First-principles data

rhombohedral YMg₂Ag₄Zn in R3̄m, no. 166 | r2SCAN | colour CIELAB (L*): 82 | colour CIELAB (a*): 5 | colour CIELAB (b*): 0.00 | colour CIELAB (C*): 5
tetragonal BaPtIn₃ in I4mm, no. 107 | r2SCAN | colour CIELAB (L*): 81 | colour CIELAB (a*): 2 | colour CIELAB (b*): 14 | colour CIELAB (C*): 14
Pd3Ag4 in C2/m | r2SCAN | colour CIELAB (L*): 82 | colour CIELAB (a*): 0.00 | colour CIELAB (b*): 5 | colour CIELAB (C*): 5
tetragonal YSc₅Ag₄ in P4/mmm, no. 123 | r2SCAN | colour CIELAB (L*): 73 | colour CIELAB (a*): 4 | colour CIELAB (b*): 4 | colour CIELAB (C*): 6
TaWMo2 in Imm2 | r2SCAN | colour CIELAB (L*): 80 | colour CIELAB (a*): 1 | colour CIELAB (b*): 1 | colour CIELAB (C*): 1
Sc2FePtC in P4/mmm | r2SCAN | colour CIELAB (L*): 73 | colour CIELAB (a*): -1 | colour CIELAB (b*): 1 | colour CIELAB (C*): 2
orthorhombic Ba₂GaSn₂ in Amm2, no. 38 | r2SCAN | colour CIELAB (L*): 70 | colour CIELAB (a*): 6 | colour CIELAB (b*): 1 | colour CIELAB (C*): 6
monoclinic Sc₂Ni₂Ga₃ in C2/m, no. 12 | r2SCAN | colour CIELAB (L*): 76 | colour CIELAB (a*): -2 | colour CIELAB (b*): 2 | colour CIELAB (C*): 3